Within r2SCAN+U, Mn2CoCsO6 (space group #12) (temperature: 300) (remark: without scattering by spins) is found to have a lattice thermal conductivity along the most conductive direction at 300 K (BTE, r2SCAN+U) of 42.75 W/m·K, a κ_l,avg (300 K, isotopically pure, BTE, r²SCAN+U) of 28.30 W/m·K, a κ_L along a at 300 K (BTE, r2SCAN+U) of 42.75 W/m·K, a lattice thermal conductivity along the b axis at 300 K (BTE, r2SCAN+U) of 40.47 W/m·K and a lattice thermal conductivity along the c axis at 300 K (BTE, r2SCAN+U) of 4.22 W/m·K.